{"compound": "orthorhombic ScMgCo", "space_group": "Cmcm, #63", "method": "r²SCAN", "magnitude of e²qQ/h at the Mg site [MHz]": 6.34, "highest pure quadrupole resonance frequency of magnesium [MHz]": 1.89, "main component V_zz of the EFG tensor at Co [×10²¹ V/m²]": -4.02, "η of the EFG at Co": 0.45, "magnitude of e²qQ/h at the Co site [MHz]": 40.8, "highest pure quadrupole resonance frequency of cobalt [MHz]": 8.56}
{"compound": "MnFe14Ga", "space_group": "Cmmm", "method": "r²SCAN", "magnitude of e²qQ/h at the Ga site [MHz]": 4.23, "highest pure quadrupole resonance frequency of gallium [MHz]": 2.15}
{"compound": "orthorhombic CaPdZn2Ge", "space_group": "Imm2, #44", "method": "r²SCAN", "magnitude of e²qQ/h at the Pd site [MHz]": 30.9, "highest pure quadrupole resonance frequency of palladium [MHz]": 8.99, "main component V_zz of the EFG tensor at Ge [×10²¹ V/m²]": 4.62, "η of the EFG at Ge": 0.00, "magnitude of e²qQ/h at the Ge site [MHz]": 21.9, "highest pure quadrupole resonance frequency of germanium [MHz]": 3.65}
{"compound": "KPtGe2", "space_group": "Cmcm", "method": "r²SCAN", "magnitude of e²qQ/h at the Ge site [MHz]": 14.2, "highest pure quadrupole resonance frequency of germanium [MHz]": 2.20}
{"compound": "monoclinic AuSbAs2", "space_group": "C2/m, #12", "method": "r²SCAN", "magnitude of e²qQ/h at the As site [MHz]": 45.4, "highest pure quadrupole resonance frequency of arsenic [MHz]": 23.9}
{"compound": "monoclinic Cs2RbGaO3", "space_group": "C2/m, #12", "method": "r²SCAN", "magnitude of e²qQ/h at the Ga site [MHz]": 35.1, "highest pure quadrupole resonance frequency of gallium [MHz]": 17.6}
{"compound": "tetragonal Sr3AlHO4", "space_group": "I4/mcm, #140", "method": "r²SCAN", "magnitude of e²qQ/h at the O site [MHz]": 1.42, "highest pure quadrupole resonance frequency of oxygen [MHz]": 0.419, "main component V_zz of the EFG tensor at H [×10²¹ V/m²]": -0.145, "η of the EFG at H": 0.00, "magnitude of e²qQ/h at the H site [MHz]": 0.010, "highest pure quadrupole resonance frequency of hydrogen [MHz]": 0.008}
{"compound": "rhombohedral CaAg2MnBr6", "space_group": "R-3, #148", "method": "r2SCAN+U+rVV10", "magnitude of e²qQ/h at the Br site [MHz]": 59.0, "highest pure quadrupole resonance frequency of bromine [MHz]": 33.9}
{"compound": "hexagonal CaNiO3", "space_group": "P6_3/mmc, #194", "method": "r2SCAN+U", "magnitude of e²qQ/h at the Ni site [MHz]": 6.24, "highest pure quadrupole resonance frequency of nickel [MHz]": 3.12, "main component V_zz of the EFG tensor at O [×10²¹ V/m²]": -12.3, "η of the EFG at O": 0.04, "magnitude of e²qQ/h at the O site [MHz]": 7.59, "highest pure quadrupole resonance frequency of oxygen [MHz]": 2.28}
{"compound": "monoclinic GeAsTe3", "space_group": "P2_1/m, #11", "method": "r2SCAN+rVV10", "magnitude of e²qQ/h at the As site [MHz]": 24.3, "highest pure quadrupole resonance frequency of arsenic [MHz]": 12.6}
{"compound": "VNiPt", "space_group": "Pmmn", "method": "r²SCAN", "magnitude of e²qQ/h at the Ni site [MHz]": 7.61, "highest pure quadrupole resonance frequency of nickel [MHz]": 4.05}
{"compound": "monoclinic KHC3O2", "space_group": "P2_1/c, #14", "method": "r²SCAN", "magnitude of e²qQ/h at the H site [MHz]": 0.194, "highest pure quadrupole resonance frequency of hydrogen [MHz]": 0.151}
{"compound": "hexagonal Ti2NiSb2", "space_group": "P6_3/mmc, #194", "method": "r²SCAN", "magnitude of e²qQ/h at the Ni site [MHz]": 12.6, "highest pure quadrupole resonance frequency of nickel [MHz]": 6.30}
{"compound": "orthorhombic SrCaBi3", "space_group": "Pnna, #52", "method": "r2SCAN+rVV10", "magnitude of e²qQ/h at the Ca site [MHz]": 0.897, "highest pure quadrupole resonance frequency of calcium [MHz]": 0.181}
{"compound": "Ti2MnRh", "space_group": "P4/mmm", "method": "r²SCAN", "magnitude of e²qQ/h at the Mn site [MHz]": 18.7, "highest pure quadrupole resonance frequency of manganese [MHz]": 5.61, "main component V_zz of the EFG tensor at Rh [×10²¹ V/m²]": -3.11, "η of the EFG at Rh": 0.00}
{"compound": "CeEuOS2", "space_group": "P4/nmm", "method": "r²SCAN", "magnitude of e²qQ/h at the O site [MHz]": 0.130, "highest pure quadrupole resonance frequency of oxygen [MHz]": 0.039}
{"compound": "monoclinic C10H12N2O10S2Zn", "space_group": "P2_1/c, #14", "method": "r2SCAN+rVV10", "magnitude of e²qQ/h at the Zn site [MHz]": 9.87, "highest pure quadrupole resonance frequency of zinc [MHz]": 2.91, "main component V_zz of the EFG tensor at S [×10²¹ V/m²]": 0.80, "η of the EFG at S": 0.52, "magnitude of e²qQ/h at the S site [MHz]": 1.34, "highest pure quadrupole resonance frequency of sulfur [MHz]": 0.701}
{"compound": "triclinic C8H10CoN4O6S2", "space_group": "P-1, #2", "method": "r2SCAN+rVV10", "magnitude of e²qQ/h at the S site [MHz]": 34.7, "highest pure quadrupole resonance frequency of sulfur [MHz]": 17.9}
{"compound": "trigonal K3IBr2", "space_group": "P-3m1, #164", "method": "r2SCAN+rVV10", "magnitude of e²qQ/h at the Br site [MHz]": 8.44, "highest pure quadrupole resonance frequency of bromine [MHz]": 4.22}
{"compound": "tetragonal HfPt5Sb", "space_group": "P4/mmm, #123", "method": "r²SCAN", "magnitude of e²qQ/h at the Sb site [MHz]": 16.0, "highest pure quadrupole resonance frequency of antimony [MHz]": 4.81}
{"compound": "monoclinic Sr2Pd2Pt", "space_group": "C2/c, #15", "method": "r²SCAN", "magnitude of e²qQ/h at the Pd site [MHz]": 190, "highest pure quadrupole resonance frequency of palladium [MHz]": 55.0}
{"compound": "LaSc2", "space_group": "R-3m", "method": "r²SCAN", "magnitude of e²qQ/h at the Sc site [MHz]": 9.38, "highest pure quadrupole resonance frequency of scandium [MHz]": 2.01}
{"compound": "tetragonal BaSr2CaPt", "space_group": "P4/mmm, #123", "method": "r²SCAN", "magnitude of e²qQ/h at the Sr site [MHz]": 55.6, "highest pure quadrupole resonance frequency of strontium [MHz]": 9.26, "main component V_zz of the EFG tensor at Ca [×10²¹ V/m²]": -0.05, "η of the EFG at Ca": 0.00, "magnitude of e²qQ/h at the Ca site [MHz]": 0.052, "highest pure quadrupole resonance frequency of calcium [MHz]": 0.011}
{"compound": "Sc2Fe5CoB2", "space_group": "P4/mbm", "method": "r²SCAN", "magnitude of e²qQ/h at the Co site [MHz]": 6.35, "highest pure quadrupole resonance frequency of cobalt [MHz]": 1.36, "main component V_zz of the EFG tensor at B [×10²¹ V/m²]": -0.20, "η of the EFG at B": 0.00, "magnitude of e²qQ/h at the B site [MHz]": 0.200, "highest pure quadrupole resonance frequency of boron [MHz]": 0.100}